According to r²SCAN+rVV10, the rhombohedral Sb2TeSe2 (0001)/cubic C (110) interface has a minimum interfacial distance of 2.22 Å.
At the r²SCAN+rVV10 level, the hexagonal Zr (0001)/trigonal SnS2 (0001) interface shows a minimum interfacial distance of 2.34 Å and an interface dipole of -1.59 eV.
According to r²SCAN+rVV10, the triclinic HfZrO4 (001) [baddeleyite (001)]/trigonal SiO2 (10-10) interface has a minimum interfacial distance of 1.62 Å.
According to r²SCAN+rVV10, the hexagonal CrSi2 (10-10)/pyrite-type PtAs2 (110) interface has a minimum interfacial distance of 2.38 Å.
At the r²SCAN+rVV10 level, the cubic TiN (100)/cubic MgSe (100) interface shows a minimum interfacial distance of 2.18 Å and an interface dipole of -0.510 eV.
At the r²SCAN+rVV10 level, the cubic NiAl (110)/orthorhombic Sr3Sn2O7 (100) interface shows a minimum interfacial distance of 1.86 Å and an interface dipole of 3.46 eV.
According to r²SCAN+rVV10, the cubic CdSe (100)/cubic InP (100) interface, lattice match 2 has a minimum distance across the interface of 2.50 Å.
At the r²SCAN+rVV10 level, the chalcopyrite MgGeAs2 (001)/rhombohedral double perovskite Ba2BiSbO6 (01-12) interface shows a minimum interfacial distance of 1.88 Å.
At the r²SCAN+rVV10 level, the trigonal GeO2 (10-11)/cubic RuSi (100) interface shows a minimum interfacial distance of 1.69 Å.
According to r²SCAN+rVV10, the face-centered cubic Au (100)/tetragonal LaOBr (001) interface has a minimum interfacial distance of 2.98 Å and an interface dipole of 0.862 eV.
According to r²SCAN+rVV10, Fm-3m Ag(111) on I4/mmm Ca2ZnN2(001) has a minimum interfacial distance of 2.54 Å and an interface dipole of 2.31 eV.
At the r²SCAN+rVV10 level, the body-centered cubic V (110)/cubic GaN (110) interface shows a minimum interfacial distance of 1.88 Å and an interface dipole of 0.768 eV.
At the r²SCAN+rVV10 level, the orthorhombic FeAl6 (001)/rhombohedral Bi2GeTe4 (0001) interface shows a minimum interfacial distance of 2.59 Å and an interface dipole of -0.268 eV.
At the r²SCAN+rVV10 level, the rhombohedral SrSn2As2 (0001)/tetragonal Cu2WS4 (001) interface shows a minimum interfacial distance of 3.41 Å and an interface dipole of -0.42 eV.
According to r²SCAN+rVV10, the cubic TiC (100)/orthorhombic BaI2 (100) interface has a minimum interfacial distance of 3.05 Å and an interface dipole of 0.09 eV.
According to r²SCAN+rVV10, R-3m B13C2(0001) on Pnnm FeSe2(001) has a minimum interfacial distance of 1.79 Å.